First-principles data

Task: estimate the r2SCAN+rVV10 result for Ag₂PbMgSe₄ (I4̄).
Answer: formation enthalpy -0.46 eV per atom

Q: What does r2SCAN give for MnCo₂ (I4/mmm)?
A: The formation enthalpy is -0.14 eV per atom.